Computed values

- RhAg₂ (I4/mmm): r2SCAN meta-GGA density of electronic states g(E) within roughly 0.2 eV on either side of the Fermi level 0.690 states/eV per atom, average Fermi velocity 4.937 10⁵ m/s, degree of spin polarisation around EF -50.75 %, largest local magnetic moment (spin contribution) 0.834 μB, polarization-averaged intraband plasma energy 6.444 eV, ωp (basal plane) 6.877 eV
- Pd₂AuAgSn₄ (P-3m1), +1% uniaxial strain along [0001]: DFT-LDA density of electronic states g(E) within roughly 0.2 eV on either side of the Fermi level 0.368 states/eV per atom
- NbVB(100) surface (I4/mmm), 4.9 Å film: GGA-PBEsol density of electronic states g(E) within roughly 0.2 eV on either side of the Fermi level 1.053 states/eV per atom
- VPdNi2Ge2 (P4mm), at 5 GPa: GGA-PBEsol density of electronic states g(E) within roughly 0.2 eV on either side of the Fermi level 0.905 states/eV per atom
- Hf₂Co₂Au(100) surface (P4/mbm), 10.4 Å film: HSE03 density of electronic states g(E) within roughly 0.2 eV on either side of the Fermi level 0.815 states/eV per atom
- Nb2AlC (R-3m), -1.5% biaxial strain in the (0001) plane: GGA-PBEsol density of electronic states g(E) within roughly 0.2 eV on either side of the Fermi level 0.577 states/eV per atom, average Fermi velocity 3.992 10⁵ m/s, strain energy per atom 7.056 meV atom⁻¹, average in-plane normal stress (+ tensile, − compressive) -5.018 GPa
- Ir₃Ge (Pm-3m), on the lattice of Ni3Ge: GGA-PBEsol density of electronic states g(E) within roughly 0.2 eV on either side of the Fermi level 0.749 states/eV per atom, average Fermi velocity 3.590 10⁵ m/s, polycrystalline shear modulus in the Voigt-Reuss-Hill approximation 309.6 GPa, isotropic Young's modulus in the Voigt–Reuss–Hill (VRH) scheme 838.2 GPa, C11 1196 GPa, C12 834.4 GPa
- silver fluoride(10-10) surface (P6₃/mmc), 7.9 Å film: DFT-LDA density of electronic states g(E) within roughly 0.2 eV on either side of the Fermi level 0.217 states/eV per atom